Compound	Space group	Method	Result
BaV2O6·H2O	#19	r2SCAN	unit cell volume (48 atoms) 650.9 Å³; volume per atom 13.56 Å³
Ge3SiSn4	#8	GFN1-xTB (tight binding)	unit cell volume (16 atoms) 449.8 Å³
KHgBr3	Pm-3m	r2SCAN	unit cell volume (5 atoms) 172.0 Å³; volume per atom 34.40 Å³
S3Se7Sn3Ta2	#156	rev-vdW-DF2	unit cell volume 353.8 Å³; number of formula units Z 1; volume per atom 23.59 Å³
SSb2Se2	#166	rev-vdW-DF2	unit cell volume (hexagonal axes, Z = 3) 391.9 Å³; volume per atom 26.13 Å³
O4Sr2Tc	#139	r2SCAN	unit cell volume 195.3 Å³; number of atoms in the cell 14; volume per atom 13.95 Å³
HfCoPdSi2	Cmme	r2SCAN	unit cell volume 285.9 Å³; number of formula units Z 4
CoFe3O16P4	#6	PBE+U	unit cell volume (Z = 1) 285.1 Å³
Ba2O6TiZr	#123	rigid-ion Morse (force field)	unit cell volume 137.7 Å³; number of atoms in the cell 10
HfMnSi	#62	r2SCAN	unit cell volume 187.6 Å³; number of formula units Z 4; volume per atom 15.63 Å³
C15 Rh2Y	-	MACE-MPA-0 (a learned potential that was trained on PBE), at its own relaxed structure and not DFT's	unit cell volume (Z = 8) 438.0 Å³
CoPd3PtNi4	Fmm2	PBEsol	unit cell volume (36 atoms) 450.3 Å³